Simulation summary

[r2SCAN+rVV10] defect stannite In2ZnSe4 (I-42m): shortest Zn–Se distance = 2.46 Å, shortest In–Se distance = 2.60 Å
[r²SCAN] Heusler SnPd2Tb: reflectance at 450 nm = 24 %, reflectance at 550 nm = 53 %, reflectance at 633 nm = 55 %, reflectance at 650 nm = 56 %
[r2SCAN+rVV10] CsCuO (110) [Cmcm]/ZrS3 (001) [P21/m]: work of separation per unit area = 0.35 J m⁻², closest atomic contact across the interface = 3.51 Å, dipole potential step across the interface = -2.73 eV
[HSE06] orthorhombic CdHg3S4 (Pmn21), lithium atom occupying a mercury lattice site (Li_Hg), 2a (0, 0.17, 0) (remark: further charges may be stable): (−/+) CTL above the VBM = 0.09 eV, (−/+) CTL below the CBM = 0.80 eV
[r2SCAN with HSE06 band edges] monoclinic MgCu2SiSeS3 (Cm), manganese atom occupying a magnesium lattice site (Mn_Mg), in the growth environment that most promotes this defect: formation energy E_f of the defect with charge -1 for a Fermi level at the top of the valence band = 2.63 eV, formation energy E_f of the defect with charge -2 for a Fermi level at the top of the valence band = 5.87 eV
[r²SCAN] rhombohedral Rh4MgCu2S8 (R-3m): energy above the convex hull = 59 meV atom⁻¹, cohesion energy = 4.30 eV atom⁻¹, density = 5.49 g cm⁻³
[r²SCAN] monoclinic PdLa8Ge2 (C2/m): electronic density of states at the Fermi level N(EF) = 0.95 per eV per atom
[HISS] orthorhombic MnZr2Ta (Immm), cell parameters taken from TaNb2Mn: near-Fermi-level density of states (DOS, window half-width ≈ 0.2 eV) = 0.556 states/eV per atom, average band velocity magnitude at EF = 4.460 10⁵ m/s